First-principles data

Q: What does GGA-PBEsol give for Cs₃Rb₃Au₂Ge₈ (Pmm2)?
A: The cell volume is 540.1 Å³, the number of formula units Z is 1 and the volume per atom is 33.76 Å³.

Task: estimate the GGA-PBEsol result for Ba₂Sb₂O₇ (C2/m).
Answer: cell volume (Z = 2) 435.4 Å³ and volume per atom 19.79 Å³

Task: estimate the r²SCAN result for YMg₂B₂N₄Br (P3̄m1).
Answer: cell volume 143.3 Å³ and number of atoms in the cell 10

Q: What does GGA-PBEsol give for rock salt calcia?
A: The cell volume (8 atoms) is 108.9 Å³.

Q: What does PBE+U give for Bi₃Fe₂CoO₉ (C2/m)?
A: The cell volume is 753.6 Å³ and the number of formula units Z is 4.

Q: What does SevenNet-0 (machine-learned potential) give for MoAg (Pmma)?
A: The cell volume is 65.01 Å³, the number of atoms in the cell is 4 and the volume per atom is 16.25 Å³.

Q: What does r²SCAN give for Ca₂Pt₂In₃ (C2/m)?
A: The cell volume is 318.2 Å³, the number of formula units Z is 2 and the volume per atom is 22.73 Å³.

Q: What does LDA+U give for zinc monoxide (P4₂/mmc)?
A: The cell volume (Z = 2) is 45.92 Å³ and the volume per atom is 11.48 Å³.

Q: What does PET-MAD-S 1.6+D3(BJ) (machine-learned potential) give for KScF4 (I-4m2)?
A: The cell volume (12 atoms) is 190.3 Å³.

Q: What does MACE-MPA-0 (machine-learned potential) give for Ba₂ZrSnO₆ (Fm3̄m)?
A: The cell volume (40 atoms) is 600.0 Å³.

Q: What does GGA-PBEsol give for LuWF₆ (Fm3̄m)?
A: The cell volume (32 atoms) is 577.0 Å³.

Task: estimate the r²SCAN result for Pd₂Zn (I4/mmm).
Answer: cell volume 85.50 Å³ and number of atoms in the cell 6

Task: estimate the SOGGA result for W₂VB₄ (Immm).
Answer: cell volume 128.3 Å³ and number of formula units Z 2

Task: estimate the GGA-PBE result for CoNi2Cu (P-6m2).
Answer: cell volume (Z = 1) 44.59 Å³ and volume per atom 11.15 Å³

Q: What does r²SCAN give for HfTa₂C₂ (Immm)?
A: The cell volume is 136.8 Å³, the number of atoms in the cell is 10 and the volume per atom is 13.68 Å³.

Q: What does r2SCAN+rVV10 give for Li₂ScInBr₆ (P3̄)?
A: The cell volume is 557.4 Å³ and the number of atoms in the cell is 20.

Q: What does BEEF-vdW give for Ca₂Pt₂SiGe (P2₁)?
A: The cell volume is 271.4 Å³, the number of formula units Z is 2 and the volume per atom is 22.62 Å³.

Q: What does GGA-PBEsol give for Co2NiSi6 (P-3m1)?
A: The cell volume (Z = 1) is 113.3 Å³.

Q: What does r2SCAN+rVV10 give for La₂Ni₂Cd (P4/mbm)?
A: The cell volume is 219.5 Å³ and the number of formula units Z is 2.

Task: estimate the r²SCAN result for KZnIr₂O₆ (P3̄1m).
Answer: cell volume (10 atoms) 154.8 Å³

Task: estimate the GGA-PBE result for zinc-blende AlP (F-43m).
Answer: cell volume (8 atoms) 166.9 Å³ and volume per atom 20.86 Å³

Task: estimate the GGA-PBEsol result for CuAuCdGeS₃Te (P1).
Answer: cell volume 178.9 Å³ and number of atoms in the cell 8

Q: What does r²SCAN give for CsMg₃ZnPAs₂ (Pmm2)?
A: The cell volume is 202.7 Å³ and the number of formula units Z is 1.

Q: What does PET-OMAD-S (machine-learned potential) give for Pb₂Mg₂S₃Se (R3̄m)?
A: The cell volume (hexagonal axes) is 527.6 Å³, the number of formula units Z is 3 and the volume per atom is 21.98 Å³.

Q: What does r²SCAN give for Ta3Co2Be (Fd-3m)?
A: The cell volume is 1315 Å³ and the number of formula units Z is 16.

Q: What does SCAN give for Si₃Ge₂C₃ (Cmm2)?
A: The cell volume (16 atoms) is 213.6 Å³ and the volume per atom is 13.35 Å³.

Q: What does HSEsol give for Ca₂Cu₂AsBi (Amm2)?
A: The cell volume is 262.7 Å³, the number of formula units Z is 2 and the volume per atom is 21.89 Å³.

Q: What does r²SCAN give for Ag2AuCu5 (Immm)?
A: The cell volume is 440.0 Å³, the number of formula units Z is 4 and the volume per atom is 13.75 Å³.

Task: estimate the r²SCAN result for NaMnZrS3 (Cmcm).
Answer: cell volume 491.5 Å³ and number of atoms in the cell 24

Q: What does r²SCAN give for NiCuIn (Imma)?
A: The cell volume (12 atoms) is 196.9 Å³.

Task: estimate the CHGNet 0.3.0 (machine-learned potential) result for cubic PbHfO3 (Pm-3m).
Answer: cell volume 71.68 Å³, number of atoms in the cell 5 and volume per atom 14.34 Å³

Q: What does GGA-PBEsol give for Cu₃NO₃Se (R3c)?
A: The cell volume (hexagonal axes) is 608.5 Å³ and the number of atoms in the cell is 48.